## palladium thallium hydride Pd₃TlH (space group Pm-3m, #221), V_Pd (q = 0), 40-atom cell, from the pure elements
DFT (PBEsol) results
energy of formation: 0.90 eV

## lanthanum rhodium silicide LaRh₃Si₂ (space group Imma, #74), V_Si (q = 0), Si-rich
DFT (r2SCAN) results
energy of formation: 3.25 eV

## Hf2NbVN4 (space group Cm), neutral N vacancy (next to 4 Hf, 1 Nb and 1 V), 32-atom cell, from the pure elements
DFT (r2SCAN) results
remark: doubtful
energy of formation: 3.46 eV

## intermetallic TaNb₆In (space group Pm-3, #200), V_Ta (q = 0), 32-atom cell, from the pure elements
SOGGA results
remark: doubtful: it includes the strain energy of another functional's geometry
energy of formation: 3.91 eV

## intermetallic Mn₂PdAu₃ (space group Cmmm, #65), V_Au (q = 0) (next to 4 Au, 6 Mn and 2 Pd), 36-atom cell, from the pure elements
DFT (PBEsol) results
energy of formation: 1.45 eV

## intermetallic Y₂Pd₂Ga₃ (space group C2/m, #12), Pd_Y (q = 0), 28-atom cell, from the pure elements
DFT (r2SCAN) results
energy of formation: 1.47 eV

## intermetallic Ca₂Ir₄Ga₃Al (space group P-4m2, #115), V_Ga (q = 0) (4-fold site), 30-atom cell, from the pure elements
DFT (r2SCAN) results
energy of formation: 2.41 eV

## titanium manganese germanide TiMnGe (space group P-62m, #189), V_Ti (q = 0), Ti-rich
DFT (r2SCAN) results
energy of formation: 3.28 eV

## barium palladium sulfide BaPd₂S₄ (space group P2₁/m, #11), V_S (q = 0), S-rich
DFT (r2SCAN) results
energy of formation: 0.90 eV

## lead titanium oxide PbTi₂O₅ (space group Pmmn, #59), V_Ti (q = 0), 32-atom cell, from the pure elements
DFT (PBEsol) results
energy of formation: 12.34 eV

## tantalum tungsten carbide Ta₂W₃C₅ (space group Amm2, #38), V_Ta (q = 0), 30-atom cell, from the pure elements
DFT (r2SCAN) results
energy of formation: 5.37 eV

## CuPbAsS3 (space group Pmn21), neutral As-on-S antisite (site 4 of 4), 24-atom cell, from the pure elements
DFT (PBEsol) results
energy of formation: 1.51 eV